AgInSn (F4̄3m, No. 216); DFT-HSE06; volume of the conventional unit cell: 312.5 Å³; number of atoms in the cell: 12
ZrMo3Ge2 (I4mm); DFT-PBEsol; unit-cell volume: 198.1 Å³; number of formula units Z: 2
Sn5SeTe4 (I4/mmm); DFT-r2SCAN; unit cell volume (20 atoms): 626.7 Å³
RhAgCuIn (Pmmm); DFT-PBEsol; unit cell volume: 61.25 Å³; number of formula units Z: 1; volume per atom: 15.31 Å³